First-principles data

La₂Pd₅Si₂ (space group P4/mmm, #123)
functional: DFT-r2SCAN
modulus of rigidity (G): 41.5 GPa
Young's modulus E: 112 GPa
Poisson coefficient: 0.35
volumetric mass density: 8.64 g/cc
K: 120 GPa
AU: 0.40

BaCdSbF (space group P4/nmm, #129)
functional: r2SCAN+rVV10
modulus of rigidity (G): 23.6 GPa
Young's modulus E: 60.4 GPa
Poisson coefficient: 0.28
volumetric mass density: 6.36 g/cc
K: 44.0 GPa
AU: 0.79

Ti₆In₂S (space group P6̄2m, #189)
functional: DFT-r2SCAN
modulus of rigidity (G): 49.6 GPa
Young's modulus E: 130 GPa
Poisson coefficient: 0.31
volumetric mass density: 5.84 g/cc
K: 117 GPa
AU: 1.0

Mg₅Zr (space group C2/m, #12)
functional: DFT-r2SCAN
modulus of rigidity (G): 25.4 GPa
Young's modulus E: 64.6 GPa
Poisson coefficient: 0.27
volumetric mass density: 2.63 g/cc
K: 47.3 GPa
AU: 3.5

K₂HfTe₃ (space group C2/m, #12)
functional: DFT-r2SCAN
modulus of rigidity (G): 16 GPa
Young's modulus E: 41 GPa

wurtzite copper hydride
functional: DFT-r2SCAN
modulus of rigidity (G): 36.6 GPa
Young's modulus E: 99.7 GPa
Poisson coefficient: 0.36
volumetric mass density: 6.81 g/cc
K: 119 GPa
AU: 0.01
experiment: density = 6.38 g/cm³ (wurtzite (B4)), bulk modulus = 72.5 GPa (298 K, DAC XRD compression)

Mg2In3As3Te2 (space group Imm2)
functional: r2SCAN+rVV10
modulus of rigidity (G): 21 GPa
Young's modulus E: 54 GPa

Sr₂LaAgTe₄ (space group P2/m, #10)
functional: r2SCAN+rVV10
modulus of rigidity (G): 19.1 GPa
Young's modulus E: 49.7 GPa
Poisson coefficient: 0.30
volumetric mass density: 5.64 g/cc
K: 42.2 GPa
AU: 0.66

Li₄Cu₃Ni₃Te₂O₁₆ (space group R32, #155)
functional: DFT-r2SCAN
modulus of rigidity (G): 55 GPa
Young's modulus E: 144 GPa

Rh₄CuGa₅ (space group P4/mmm, #123)
functional: DFT-r2SCAN
modulus of rigidity (G): 68.8 GPa
Young's modulus E: 184 GPa
Poisson coefficient: 0.34
volumetric mass density: 10.2 g/cc
K: 188 GPa
AU: 0.07

SrMo₂O₄(PO₄)₂ (space group P2₁/c, #14)
functional: DFT-r2SCAN
modulus of rigidity (G): 39 GPa
Young's modulus E: 97 GPa

Y₄MnFe₂GaO₁₂ (space group P2₁/c, #14)
functional: DFT-r2SCAN
modulus of rigidity (G): 83 GPa
Young's modulus E: 217 GPa

Ti₄C₂BiS (space group P6̄m2, #187)
functional: DFT-r2SCAN
modulus of rigidity (G): 82.7 GPa
Young's modulus E: 209 GPa
Poisson coefficient: 0.26
volumetric mass density: 6.69 g/cc
K: 145 GPa
AU: 0.07

RbEuP4O12 (space group P21/c)
functional: DFT-r2SCAN
modulus of rigidity (G): 34.1 GPa
Young's modulus E: 85.5 GPa
Poisson coefficient: 0.25
volumetric mass density: 3.71 g/cc
K: 55.7 GPa
AU: 0.67

TiMoCo₂Ge₂ (space group P4̄2c, #112)
functional: r2SCAN+rVV10
modulus of rigidity (G): 106 GPa
Young's modulus E: 269 GPa

ScPtCu₂ (space group Pmmn, #59)
functional: DFT-r2SCAN
modulus of rigidity (G): 43.6 GPa
Young's modulus E: 119 GPa
Poisson coefficient: 0.36
volumetric mass density: 10.5 g/cc
K: 141 GPa
AU: 0.50

Ca₃MgRh (space group C2/m, #12)
functional: DFT-r2SCAN
modulus of rigidity (G): 14.4 GPa
Young's modulus E: 37.3 GPa
Poisson coefficient: 0.30
volumetric mass density: 2.85 g/cc
K: 30.4 GPa
AU: 1.3

ErRuGa₃ (space group Pm3̄m, #221)
functional: DFT-r2SCAN
modulus of rigidity (G): 66.1 GPa
Young's modulus E: 168 GPa
Poisson coefficient: 0.28
volumetric mass density: 9.31 g/cc
K: 125 GPa
AU: 0.56

CuSeF (space group C2/m, #12)
functional: r2SCAN+rVV10
modulus of rigidity (G): 13.2 GPa
Young's modulus E: 35.7 GPa
Poisson coefficient: 0.35
volumetric mass density: 5.66 g/cc
K: 37.2 GPa
AU: 3.6

Y₄Ni₃ZrO₁₄ (space group R3̄m, #166)
functional: r2SCAN+U
modulus of rigidity (G): 110 GPa
Young's modulus E: 279 GPa

Ir₃Ga (space group I4/mmm, #139)
functional: DFT-r2SCAN
modulus of rigidity (G): 132 GPa
Young's modulus E: 345 GPa
Poisson coefficient: 0.31
volumetric mass density: 19 g/cc
K: 304 GPa
AU: 0.37

ScHf₃O (space group Pm3̄m, #221)
functional: DFT-r2SCAN
modulus of rigidity (G): 71 GPa
Young's modulus E: 178 GPa

Cr₂FeC₂ (space group Cmcm, #63)
functional: DFT-r2SCAN
modulus of rigidity (G): 125 GPa
Young's modulus E: 311 GPa
Poisson coefficient: 0.24
volumetric mass density: 6.78 g/cc
K: 191 GPa
AU: 0.71

La₂GeH₂ (space group I4/mmm, #139)
functional: DFT-r2SCAN
modulus of rigidity (G): 17 GPa
Young's modulus E: 47 GPa